DFT results

LiAgPtCl6 (P-31c); r²SCAN with spin–orbit coupling; valence-band spin splitting 0.00 meV; linear-in-k valence-band spin-splitting parameter 0.00 eV Å; CB spin splitting 0.00 meV; conduction-band spin-splitting coefficient α 0.00 eV Å
dicalcium plumbide (Ca2Pb) (Pnma); r²SCAN with spin–orbit coupling; valence-band spin splitting 0.00 meV; linear-in-k valence-band spin-splitting parameter 0.00 eV Å; CB spin splitting 0.00 meV; conduction-band spin-splitting coefficient α 0.00 eV Å
Hg1 Rh2 Se4 (Fd-3m); r²SCAN with spin–orbit coupling; valence-band spin splitting 0.00 meV; linear-in-k valence-band spin-splitting parameter 0.00 eV Å; CB spin splitting 0.00 meV; conduction-band spin-splitting coefficient α 0.00 eV Å
B3 O9 Sc1 Sr3 (R-3); r²SCAN with spin–orbit coupling; valence-band spin splitting 0.00 meV; linear-in-k valence-band spin-splitting parameter 0.00 eV Å; CB spin splitting 0.00 meV; conduction-band spin-splitting coefficient α 0.00 eV Å
Li4Ge9O20 (C2); r²SCAN with spin–orbit coupling; valence-band spin splitting 0.00 meV; CB spin splitting 0.00 meV
Hf1 P1 S5 Tl1 (P-1); r²SCAN with spin–orbit coupling; valence-band spin splitting 0.00 meV; linear-in-k valence-band spin-splitting parameter 0.00 eV Å; CB spin splitting 0.00 meV; conduction-band spin-splitting coefficient α 0.00 eV Å
Bi1 Ca1 F1 Se2 (P4/nmm); r²SCAN with spin–orbit coupling; valence-band spin splitting 0.00 meV; linear-in-k valence-band spin-splitting parameter 0.00 eV Å; CB spin splitting 0.00 meV; conduction-band spin-splitting coefficient α 0.00 eV Å
C10H8BrN3O2 (P-1); r²SCAN with spin–orbit coupling; valence-band spin splitting 0.00 meV; linear-in-k valence-band spin-splitting parameter 0.00 eV Å; CB spin splitting 0.00 meV; conduction-band spin-splitting coefficient α 0.00 eV Å
C8H17ClF2N3O2P (P-1); r²SCAN with spin–orbit coupling; valence-band spin splitting 0.00 meV; linear-in-k valence-band spin-splitting parameter 0.00 eV Å; CB spin splitting 0.00 meV; conduction-band spin-splitting coefficient α 0.00 eV Å
Ca2 Cl6 Li1 Tl1 (R3); r²SCAN with spin–orbit coupling; valence-band spin splitting 6 meV; CB spin splitting 68 meV; conduction-band spin-splitting coefficient α 0.35 eV Å
Bi2 Br7 Rb1 (P-1); r²SCAN with spin–orbit coupling; valence-band spin splitting 0.00 meV; linear-in-k valence-band spin-splitting parameter 0.00 eV Å; CB spin splitting 0.00 meV; conduction-band spin-splitting coefficient α 0.00 eV Å
Bi1 O8 V2 Y1 (I-4m2); r²SCAN with spin–orbit coupling; valence-band spin splitting 17 meV; CB spin splitting 140 meV